## monoclinic Co3NaF7 (space group C2/c, monoclinic)
r2SCAN results
remark: another spin order may be lower
total spin moment per formula unit: 9.00 μB

## tetragonal Sr2OI3 (space group I4/m, tetragonal)
r2SCAN+rVV10 results
total spin moment per formula unit: 0.00 μB

## monoclinic WKOF5 (space group Cm, monoclinic)
r2SCAN+rVV10 results
total spin moment per formula unit: 0.00 μB

## NaBO2 (space group P21/c)
r2SCAN results
total spin moment per formula unit: 0.00 μB

## trigonal VSe2 (space group P-3m1, trigonal)
PBE results
remark: not the ground state
total spin moment per formula unit: 0.66 μB

## Cs2SrPbI6 (space group P4/mmm)
HSEsol results
total spin moment per formula unit: 0.00 μB

## tetragonal RuMnYSi2 (space group I-4m2, tetragonal)
r2SCAN results
total spin moment per formula unit: 2.78 μB

## orthorhombic MnBr2 (space group Pnnm, orthorhombic)
r2SCAN+U results
total spin moment per formula unit: 0.00 μB

## Ca4SiO2 (space group Pnma)
r2SCAN results
remark: the magnetic order is undecided
total spin moment per formula unit: 0.67 μB

## PbFCl-type LaSF
r2SCAN+rVV10 results
total spin moment per formula unit: 0.00 μB

## CaTiVCoCu (space group P4/nmm)
r2SCAN results
total spin moment per formula unit: 0.00 μB

## trigonal CdSb2O6 (space group P321, trigonal)
r2SCAN+rVV10 results
total spin moment per formula unit: 0.00 μB

## Cu2MgSiSe4 (space group Pmn21)
HSE06 results
total spin moment per formula unit: 0.00 μB

## RbBiV2O6 (space group I-42m)
HSE06 results
remark: another spin order may be lower
total spin moment per formula unit: 2.0 μB

## monoclinic Ba3O8 (space group C2/m, monoclinic)
r2SCAN results
total spin moment per formula unit: 0.00 μB

## orthorhombic VRhS3 (space group Pnma, orthorhombic)
r2SCAN+rVV10 results
total spin moment per formula unit: 0.00 μB